Calculated properties

crystal, space group, theory, result
ZrTaAs, "Pnma, no. 62", r2SCAN, unscreened free-electron (Drude) plasma energy 3.13 eV; lowest unscreened intraband plasma energy over electric-field directions 2.82 eV; lowest plasmon energy 19.92 eV; solar-weighted absorptance of an optically thick sample 44 %; visible transmittance T_vis at a film thickness of 10 nm 20 %; width of the hyperbolic region 0.00 eV
Li2NpPuS4, P2/m, r2SCAN, absolute value of the spin moment μS at the Np site (SOC included) 3.44 μB; absolute value of the spin moment μS at the Pu site (SOC included) 4.59 μB; net spin moment μS from a spin-orbit calculation 8.71 μB per formula unit
W7Mo5, Cmmm, r2SCAN, Ead of O using r²SCAN -1.88 eV; Ead of C using r²SCAN 0.98 eV; r²SCAN adsorption energy difference ΔE_C* − ΔE_O* 2.86 eV
Na₃NpSn₂Se₆, "C2/m, no. 12", r²SCAN+rVV10, zz component of the Sn electric-field-gradient tensor in its principal axis system -0.28 ×10²¹ V/m²; (Vxx − Vyy)/Vzz at the Sn site 0.64